Computed values

compound; space group; method; result
V5Ir; Cmmm, #65; optB86b-vdW; "unit-cell volume 158.6 Å³; number of formula units Z 2"
La2Ni2Zn; C2/m; DFT-PBEsol; "unit-cell volume 195.5 Å³; number of formula units Z 2"
Ga2SiTe; I-42d; DFT-HSE06; "unit-cell volume 414.7 Å³; number of atoms in the cell 16"
TiNbRu4Al2; P4/mmm, #123; PET-OMAD-S (machine-learned potential); "unit-cell volume 111.9 Å³; number of atoms in the cell 8; volume per atom 13.99 Å³"
NaCu4S3; P4/mmm, #123; DFT-PBE; "unit-cell volume 132.8 Å³; number of formula units Z 1"
Ag3Ni3In2Sb2; Pmm2; PET-OMat-S (machine-learned potential); unit-cell volume (Z = 1) 199.6 Å³
Cu5As; Cmmm, #65; DFT-PBEsol; unit-cell volume (Z = 2) 145.1 Å³
NiCu5; P4/mmm, #123; MACE-MPA-0 (machine-learned potential); unit-cell volume (6 atoms) 71.13 Å³